First-principles data

formula & symmetry & case & functional & remark & result \\
\hline
Mg1 N2 Zr1 & R3̄m & interstitial magnesium & r2SCAN with HSE06 band edges & further charges may be stable & charge-state transition level (+/2+) referenced to the VBM 2.03 eV; charge-state transition level (+/2+) under the CBM 0.01 eV; charge-state transition level (0/+) under the CBM 0.00 eV \\
beta-magnesium silicide & - & interstitial silicon & r2SCAN with HSE06 band edges & further charges may be stable & charge-state transition level (+/2+) referenced to the VBM 0.41 eV; charge-state transition level (+/2+) under the CBM 0.16 eV; charge-state transition level (0/+) referenced to the VBM 0.56 eV; charge-state transition level (0/+) under the CBM 0.00 eV \\
Cu1 O1 Sb1 Se2 Sr1 & P2₁/m & dysprosium on the strontium site & r2SCAN with HSE06 band edges & 4f levels left out & charge-state transition level (-/+) referenced to the VBM 1.34 eV; charge-state transition level (-/+) under the CBM 0.52 eV \\
cerussite (PbCO3) & Pnma & interstitial O & r2SCAN with HSE06 band edges & - & charge-state transition level (+/2+) referenced to the VBM 0.89 eV; charge-state transition level (+/2+) under the CBM 3.74 eV; charge-state transition level (0/+) referenced to the VBM 0.90 eV; charge-state transition level (0/+) under the CBM 3.73 eV; charge-state transition level (2-/0) referenced to the VBM 1.71 eV; charge-state transition level (2-/0) under the CBM 2.92 eV \\
melt-quenched amorphous Hf₁₈.₁₈N₁₈.₁₈O₄₅.₄₅Si₁₈.₁₈ & - & sulfur on the oxygen site, averaged over sites & HSE06 & this method failed its lab check in oxides; a learned potential made the glass; the carrier often lies away from the defect & charge-state transition level (-/0) referenced to the VBM 3.82 eV; charge-state transition level (-/0) under the CBM 0.56 eV; charge-state transition level (0/2+) referenced to the VBM 1.17 eV; charge-state transition level (0/2+) under the CBM 3.22 eV \\
carbon & Fd3̄m & interstitial carbon & HSE06 & - & charge-state transition level (0/+) referenced to the VBM 1.69 eV; charge-state transition level (0/+) under the CBM 3.61 eV; charge-state transition level (-/0) referenced to the VBM 3.53 eV; charge-state transition level (-/0) under the CBM 1.77 eV \\
Ag1 In1 Te3 Zn1 & Cm & zinc antisite on the indium site & HSE06 & - & charge-state transition level (-/0) referenced to the VBM 0.03 eV; charge-state transition level (-/0) under the CBM 0.99 eV \\
monoclinic zirconia & P2₁/c & defect pair of tantalum on the zirconium site and a zirconium vacancy defect & PBE0 & the host may rearrange around Ta_Zr–v_Zr(0) & charge-state transition level (3-/0) referenced to the VBM 2.21 eV \\
wurtzite zinc oxide & - & defect pair of fluorine on the oxygen site and nitrogen on the oxygen site & r2SCAN & F_O–N_O(+5) has rearranged away from the named sites; F_O–N_O(+5) may not be converged & charge-state transition level (+/5+) referenced to the VBM -1.03 eV \\
gallium vanadate & Cmcm & molybdenum on the vanadium site & HSE06 & further charges may be stable & charge-state transition level (0/+) referenced to the VBM 3.85 eV; charge-state transition level (0/+) under the CBM 0.91 eV \\
β-silicon nitride & - & defect pair of oxygen on the nitrogen site and a nitrogen vacancy defect & r2SCAN & O_N–v_N(-2) has rearranged away from the named sites; the host may rearrange around O_N–v_N(-3) & charge-state transition level (3-/2-) referenced to the VBM 4.43 eV \\
bixbyite indium oxide & Ia3̄ & interstitial indium & r2SCAN with HSE06 band edges & further charges may be stable & charge-state transition level (2+/3+) referenced to the VBM 2.48 eV; charge-state transition level (2+/3+) under the CBM 0.11 eV \\